First-principles data

crystal	symmetry	functional	result
In2GaAl2P5	R3m	PBEsol	unit cell volume (hexagonal axes) 668.6 Å³; number of formula units Z 3
Hf-Nb-Sn compound Hf2NbSn	#63	r2SCAN+SOC	unit cell volume (16 atoms) 327.6 Å³; volume per atom 20.48 Å³
Sr2Mn3As2O2	I-4m2	HSE06	unit cell volume (Z = 2) 332.1 Å³
Nb5Te2 (niobium telluride)	#139	HSE06+D3(BJ)	unit cell volume 270.4 Å³; number of atoms in the cell 14
InCo2Cr Heusler alloy	-	PBEsol	unit cell volume (16 atoms) 203.9 Å³
Ni4Zr3As2Sb2	#121	PBEsol	unit cell volume (Z = 2) 404.7 Å³
Al2Na2Se3S	#1	HSE06	unit cell volume (8 atoms) 202.8 Å³
MgZnTe2 (magnesium zinc telluride)	#160	SevenNet-l3i5 (machine-learned potential)	unit cell volume (hexagonal axes) 384.8 Å³; number of atoms in the cell 12
HfZr3N4 (hafnium zirconium nitride)	#65	PBEsol	unit cell volume 187.1 Å³; number of atoms in the cell 16
BaPdTe (barium palladium telluride)	#216	PBE	unit cell volume 368.0 Å³; number of formula units Z 4
Pt5Si3 (platinum silicide)	#44	r²SCAN	unit cell volume 265.9 Å³; number of atoms in the cell 16
Mn2NbGe (manganese niobium germanide)	#40	PBEsol	unit cell volume 206.3 Å³; number of formula units Z 4
barium cobaltite	#63	PET-OMat-S (machine-learned potential)	unit cell volume (20 atoms) 311.6 Å³; volume per atom 15.58 Å³
RuVO4	I41md	r2SCAN+U	unit cell volume (24 atoms) 245.3 Å³; volume per atom 10.22 Å³
Zr3Mg2	R-3m	PBEsol	unit cell volume (hexagonal axes, 15 atoms) 323.7 Å³
C14H17N3O4	#2	r2SCAN+rVV10	unit cell volume 672.6 Å³; number of formula units Z 2